Computed values

Q: What does r2SCAN give for Fe2Hf3Pd in P4/mmm?
A: The CIELAB lightness L* is 75, the CIELAB a* is 0.00, the CIELAB b* is 0.00 and the C*ab is 1.

Task: estimate the r2SCAN result for Cu2SnZr2 in Cmmm.
Answer: interband ε2 at 0.5 eV 46, interband ε2 at 0.75 eV 31, interband ε2 at 1 eV 32, interband ε2 at 1.25 eV 24, interband ε2 at 1.5 eV 25 and interband ε2 at 2 eV 21

Task: estimate the HSE06 result for As3GeZr2 in P-4m2 (remark: without LO-TO splitting).
Answer: highest Γ-point phonon frequency 231 cm⁻¹

Q: What does r2SCAN+rVV10 give for NaPuCl4 in P4/mmm?
A: The valence-band hole effective mass within the ab plane is 2.6 m_0.